Computed values

* YIn2Sn (space group I-4m2): DFT (r2SCAN) ρλ along the worst axis 15.8 ×10⁻¹⁶ Ω m²
* Cs2RbPa2O7 (space group I4/mmm): DFT (r2SCAN) ρλ along the worst axis 175 ×10⁻¹⁶ Ω m²
* Ba1 Ga5 Pd2 (space group Immm): DFT (r2SCAN) ρλ along the worst axis 23.0 ×10⁻¹⁶ Ω m²
* Al1 Ca4 N1 (space group Cmcm): r2SCAN+rVV10 ρλ along the worst axis 270 ×10⁻¹⁶ Ω m², transport spin polarisation 50 %
* Ni1 P2 Ru1 Sc1 (space group I-4m2): DFT (r2SCAN) ρλ along the worst axis 24.2 ×10⁻¹⁶ Ω m², transport spin polarisation -2 %
* Mg1 Pt6 Zn8 (space group R-3): DFT (r2SCAN) ρλ along the worst axis 12.9 ×10⁻¹⁶ Ω m²
* CePdGeH (space group P4/nmm): DFT (r2SCAN) ρλ along the worst axis 29.6 ×10⁻¹⁶ Ω m²
* Ga3 Hf3 Ir1 Rh2 (space group P-62m): DFT (r2SCAN) ρλ along the worst axis 35.9 ×10⁻¹⁶ Ω m²
* Al3 Sr2 Zn1 (space group Cm): DFT (r2SCAN) ρλ along the worst axis 31.8 ×10⁻¹⁶ Ω m²
* As2 Cr3 V3 (space group R32): DFT (r2SCAN) ρλ along the worst axis 11.3 ×10⁻¹⁶ Ω m², transport spin polarisation -2 %
* C2 Cr3 Ga2 Ta1 (space group P3m1): DFT (r2SCAN) ρλ along the worst axis 199 ×10⁻¹⁶ Ω m², transport spin polarisation -10 %
* Mg1 Rh2 Zr1 (space group P4/mmm): DFT (r2SCAN) ρλ along the worst axis 29.5 ×10⁻¹⁶ Ω m²
* Ga1 Mg1 Pd3 (space group Cmcm): DFT (r2SCAN) ρλ along the worst axis 13.6 ×10⁻¹⁶ Ω m²
* Fe1 Si1 Y1 (space group Pnma): DFT (r2SCAN) ρλ along the worst axis 68.8 ×10⁻¹⁶ Ω m²
* Ni1 Rh1 Ta4 (space group I422): DFT (r2SCAN) ρλ along the worst axis 16.8 ×10⁻¹⁶ Ω m²
* Ir1 Mg3 Pt2 Y3 (space group P-62m): DFT (r2SCAN) ρλ along the worst axis 36.4 ×10⁻¹⁶ Ω m²